Simulation summary

1. Cu2GeTe3 (Imm2, no. 44), (010) in-plane biaxial strain of +1%: PBEsol lowest q = 0 optical phonon frequency ν_opt (minus sign if imaginary) 47.45 cm⁻¹